With r²SCAN+rVV10, we obtain for monoclinic strontium aluminum tin sulfide (SrAl₂SnS₆) (C2/c) a hull distance of 64 meV per atom, a cohesive energy per atom of 4.42 eV/atom, a D_calc of 3.34 g/cc and a spin-orbit-corrected formation energy per atom of -1.285 eV/atom.
With revPBE, we obtain for ferroelectric NaNO₂ an effective isotropic shear modulus μ of 9.78 GPa, a tensile modulus (isotropic) of 25.0 GPa, an orientation-averaged Poisson's ratio of 0.277, a C11 of 22.5 GPa, a C12 of 9.1 GPa and a C13 of 11.0 GPa.